We ran r2SCAN on AuCuTiZr in #99 and found that its electronic density of states N(E_F) with SO coupling is 0.57 per eV per atom. We ran r²SCAN+rVV10 on Au4SnBi2Sb in I4/mmm and found that its electronic density of states N(E_F) with SO coupling is 0.42 per eV per atom. We ran r2SCAN on SnZn₄Ca₂Ge₃ in #115 and found that its electronic density of states N(E_F) with SO coupling is 0.15 per eV per atom. When W₈Nb₂Ta in #12 is calculated with r2SCAN, the electronic density of states N(E_F) with SO coupling is 0.38 per eV per atom and the cohesive energy with SOC is 7.42 eV/atom. We ran r2SCAN on RePuB₂ in #62 and found that its electronic density of states N(E_F) with SO coupling is 0.80 per eV per atom. We ran r2SCAN on Au₅Ag in #189 and found that its electronic density of states N(E_F) with SO coupling is 0.29 per eV per atom. When Ti3CSb in Cmcm is calculated with r2SCAN, the electronic density of states N(E_F) with SO coupling is 0.56 per eV per atom. We ran r2SCAN on Au₅Pd₆Ta in #65 and found that its electronic density of states N(E_F) with SO coupling is 0.30 per eV per atom. We ran r2SCAN on PaCeNa₂S₄ in #10 and found that its electronic density of states N(E_F) with SO coupling is 0.39 per eV per atom. We ran r2SCAN on CsTe₂O₆ in #227 and found that its electronic density of states N(E_F) with SO coupling is 0.03 per eV per atom. When MgCu4Sb2 in P42/mnm is calculated with r2SCAN, the electronic density of states N(E_F) with SO coupling is 0.20 per eV per atom. When ZnWTi in #129 is calculated with r2SCAN, the electronic density of states N(E_F) with SO coupling is 0.72 per eV per atom and the cohesive energy with SOC is 4.63 eV/atom. We ran r2SCAN on AuAg₃La₄ in #123 and found that its electronic density of states N(E_F) with SO coupling is 0.75 per eV per atom. We ran r²SCAN+rVV10 on Sn₄AsTe₂S in #10 and found that its electronic density of states N(E_F) with SO coupling is 0.34 per eV per atom. When Hf6FePt2 in Amm2 is calculated with r2SCAN, the electronic density of states N(E_F) with SO coupling is 0.87 per eV per atom and the cohesive energy with SOC is 6.19 eV/atom. We ran r2SCAN on Zn₆PdHf₂ in #164 and found that its electronic density of states N(E_F) with SO coupling is 0.52 per eV per atom. When PdRh₃Ba₂Sb₄ in #115 is calculated with r2SCAN, the electronic density of states N(E_F) with SO coupling is 0.57 per eV per atom. When Pd2AuIn2 in P4/mbm is calculated with r2SCAN, the electronic density of states N(E_F) with SO coupling is 0.35 per eV per atom. We ran r²SCAN+rVV10 on SnMgN in #12 and found that its electronic density of states N(E_F) with SO coupling is 0.17 per eV per atom. When Sn₆ScSr₃ in #167 is calculated with r2SCAN, the electronic density of states N(E_F) with SO coupling is 0.55 per eV per atom. When Zr2AlSn in P21/m is calculated with r2SCAN, the electronic density of states N(E_F) with SO coupling is 0.46 per eV per atom. When Ta₃Ti₂B₆ in #65 is calculated with r2SCAN, the electronic density of states N(E_F) with SO coupling is 0.20 per eV per atom and the cohesive energy with SOC is 7.17 eV/atom. When VRuRhPt in Pmmm is calculated with r2SCAN, the electronic density of states N(E_F) with SO coupling is 0.49 per eV per atom and the cohesive energy with SOC is 5.69 eV/atom. We ran r2SCAN on Sc₆BiS₃ in #11 and found that its electronic density of states N(E_F) with SO coupling is 0.54 per eV per atom. When AlGaZnHf in #47 is calculated with r2SCAN, the electronic density of states N(E_F) with SO coupling is 0.23 per eV per atom. We ran r2SCAN on Sn₂GaSc₆ in #189 and found that its electronic density of states N(E_F) with SO coupling is 0.46 per eV per atom. When GaPt₉Y₃B₂ in #164 is calculated with r2SCAN, the electronic density of states N(E_F) with SO coupling is 0.14 per eV per atom. When Mg4AuZn3 in R-3m is calculated with r2SCAN, the electronic density of states N(E_F) with SO coupling is 0.29 per eV per atom. We ran r2SCAN on Au₂Ag₃Mg₃ in #47 and found that its electronic density of states N(E_F) with SO coupling is 0.27 per eV per atom. We ran r2SCAN on WNb₂Ta₅ in #55 and found that its electronic density of states N(E_F) with SO coupling is 0.98 per eV per atom and its cohesive energy with SOC is 7.21 eV/atom. We ran r2SCAN on ZnCo₂Ta₂Ti₅ in #127 and found that its electronic density of states N(E_F) with SO coupling is 0.71 per eV per atom and its cohesive energy with SOC is 5.02 eV/atom. We ran r2SCAN on TaCoAu in I4mm and found that its electronic density of states N(E_F) with SO coupling is 0.19 per eV per atom.